RuSbTe (Pnma) by r²SCAN -> volume of the unit cell 284.6 Å³, number of atoms in the cell 12, volume per atom 23.72 Å³
cubic spinel Zn2GeO4 by SevenNet-l3i5 (machine-learned potential) -> volume of the unit cell 604.6 Å³, number of formula units Z 8